Simulation summary

DFT-PBE gives Pb3BaHF7 (Amm2) (remark: doubtful) a mh* (harmonic average over directions) of 4.484 m0. PBE+D3(BJ) predicts that Mg2Cd2Se3S (Cm, monoclinic) has a mh* (harmonic average over directions) of 0.443 m0. DFT-PBEsol gives SrAlGeH (P3m1) (+1% biaxial strain in the (0001) plane) a mh* (harmonic average over directions) of 0.609 m0, a Voigt–Reuss–Hill shear modulus of 41.09 GPa, a VRH-averaged elastic modulus E of 96.15 GPa, an elastic tensor component C11 of 135.5 GPa and an elastic tensor component C12 of 32.91 GPa. PBE+D3(BJ) predicts that beta-BiI (C2/m, monoclinic) (ε_biax = +3.6% in the (100) plane, all other strains zero) has a mh* (harmonic average over directions) of 0.253 m0, an E_strained − E_unstrained of 12.18 meV atom⁻¹ and a mean in-plane stress σ∥ (positive = tensile) of 1.262 GPa. DFT-PBEsol gives Li2NbBiO6 (R3, rhombohedral) (-0.8% axial strain in the [1-100] direction) (remark: doubtful) a mh* (harmonic average over directions) of 1.956 m0. DFT-r2SCAN predicts that γ-Mg2GeO4 has a mh* (harmonic average over directions) of 0.977 m0. DFT-r2SCAN predicts that BPS4 (I-4, tetragonal) has a mh* (harmonic average over directions) of 0.558 m0. DFT-PBEsol predicts that K2Te (Fm-3m) (+2% biaxial strain in the (001) plane) (remark: doubtful) has a mh* (harmonic average over directions) of 2.339 m0. DFT-PBE predicts that MgZnAl4O8 (F-43m, cubic) (remark: doubtful) has a mh* (harmonic average over directions) of 1.081 m0. DFT-PBEsol predicts that La2NF2Br (P-6m2, hexagonal) has a mh* (harmonic average over directions) of 2.249 m0. DFT (LDA) predicts that ScAlN2 (P4/mmm) has a mh* (harmonic average over directions) of 0.264 m0. DFT (LDA) gives O3-NaCoO2 a mh* (harmonic average over directions) of 4.821 m0.